DFT results

Calculations on B₂CaNbO₆ (R3̄) with DFT-r2SCAN yield a shear modulus of 50.4 GPa, a Young's modulus of 134 GPa, a Poisson ratio of 0.32, a density of 3.76 g/cm³, a hydrostatic bulk modulus of 120 GPa and a universal anisotropy index of 1.5.

Calculations on LiLuS2 (R-3m) with DFT-r2SCAN yield a shear modulus of 35 GPa and a Young's modulus of 87 GPa.

Measurements on O5Te2 (P21) find a density of 5.69 g/cm³. Calculations on O₅Te₂ (P2₁) with DFT-r2SCAN yield a shear modulus of 44.8 GPa, a Young's modulus of 104 GPa, a Poisson ratio of 0.17, a density of 5.58 g/cm³, a hydrostatic bulk modulus of 42.2 GPa and a universal anisotropy index of 3.3.

With DFT-r2SCAN, we obtain for FeCoSi2 (P21) a shear modulus of 145 GPa and a Young's modulus of 361 GPa.

With DFT-r2SCAN, we obtain for MnMoN₂ (R3m) a shear modulus of 127 GPa and a Young's modulus of 327 GPa.

Calculations on FeTa₅ (C2/m) with DFT-r2SCAN yield a shear modulus of 63.9 GPa, a Young's modulus of 173 GPa, a Poisson ratio of 0.35, a density of 15.8 g/cm³, a hydrostatic bulk modulus of 193 GPa and a universal anisotropy index of 0.08.

Calculations on CN₃O₂Y₆ (C2/m) with DFT-r2SCAN yield a shear modulus of 117 GPa, a Young's modulus of 282 GPa, a Poisson ratio of 0.20, a density of 5.84 g/cm³, a hydrostatic bulk modulus of 159 GPa and a universal anisotropy index of 0.01.

With r2SCAN+rVV10, we obtain for Bi2ThO4I2 (I4/mmm) a shear modulus of 27 GPa and a Young's modulus of 69 GPa.